First-principles data

hexagonal K6MgO4 (No. 186), hole carriers | HSE06 + SOC | Seebeck coefficient at 900 K (doping 1e+18 per cm³): 805 μV/K | Seebeck coefficient at 900 K (doping 1e+19 per cm³): 607 μV/K | Seebeck coefficient at 900 K (doping 1e+20 per cm³): 409 μV/K | Seebeck coefficient at 900 K (doping 1e+21 per cm³): 216 μV/K
orthorhombic TcP3 (No. 62), electron carriers | r2SCAN + SOC (remark: The undoped crystal's own electrons and holes change the coefficient by 10 μV/K or more up to 10¹⁹ per cm³ at 600 K and up to 10²⁰ at 900 K, and the second set's often at heavier doping and lower temperature too. Those values hang on the gap, and on giving electrons and holes the same relaxation time. r2SCAN usually makes a gap too narrow. HSE06 gives these bands a gap of 0.90 eV) | Seebeck coefficient at 900 K (doping 1e+18 per cm³): -62 μV/K | Seebeck coefficient at 900 K (doping 1e+19 per cm³): -137 μV/K | Seebeck coefficient at 900 K (doping 1e+20 per cm³): -356 μV/K | Seebeck coefficient at 900 K (doping 1e+21 per cm³): -212 μV/K
cubic PtIn6Ge2O9 (No. 225), electron carriers | r2SCAN + SOC | Seebeck coefficient at 900 K (doping 1e+18 per cm³): -592 μV/K | Seebeck coefficient at 900 K (doping 1e+19 per cm³): -396 μV/K | Seebeck coefficient at 900 K (doping 1e+20 per cm³): -214 μV/K | Seebeck coefficient at 900 K (doping 1e+21 per cm³): -73 μV/K
tetragonal BaSrHf2O6 (No. 121), hole carriers | r2SCAN + SOC | Seebeck coefficient at 900 K (doping 1e+18 per cm³): 866 μV/K | Seebeck coefficient at 900 K (doping 1e+19 per cm³): 668 μV/K | Seebeck coefficient at 900 K (doping 1e+20 per cm³): 469 μV/K | Seebeck coefficient at 900 K (doping 1e+21 per cm³): 272 μV/K
x-Ca2SiO4 (P21/c), holes | HSE06 + SOC (remark: The holes are so heavy that they may hop rather than move in bands, which the calculation assumes) | Seebeck coefficient at 900 K (doping 1e+18 per cm³): 846 μV/K | Seebeck coefficient at 900 K (doping 1e+19 per cm³): 648 μV/K | Seebeck coefficient at 900 K (doping 1e+20 per cm³): 450 μV/K | Seebeck coefficient at 900 K (doping 1e+21 per cm³): 251 μV/K
trigonal La6Al2SiS14 (No. 143), electron carriers | r2SCAN + SOC | Seebeck coefficient at 900 K (doping 1e+18 per cm³): -654 μV/K | Seebeck coefficient at 900 K (doping 1e+19 per cm³): -456 μV/K | Seebeck coefficient at 900 K (doping 1e+20 per cm³): -258 μV/K | Seebeck coefficient at 900 K (doping 1e+21 per cm³): -67 μV/K
monoclinic KYSiS4 (No. 4), electron carriers | HSE06 + SOC | Seebeck coefficient at 900 K (doping 1e+18 per cm³): -678 μV/K | Seebeck coefficient at 900 K (doping 1e+19 per cm³): -480 μV/K | Seebeck coefficient at 900 K (doping 1e+20 per cm³): -282 μV/K | Seebeck coefficient at 900 K (doping 1e+21 per cm³): -98 μV/K
LiN3·H2O (P63/mcm), holes | HSE06 + SOC | Seebeck coefficient at 900 K (doping 1e+18 per cm³): 736 μV/K | Seebeck coefficient at 900 K (doping 1e+19 per cm³): 538 μV/K | Seebeck coefficient at 900 K (doping 1e+20 per cm³): 342 μV/K | Seebeck coefficient at 900 K (doping 1e+21 per cm³): 160 μV/K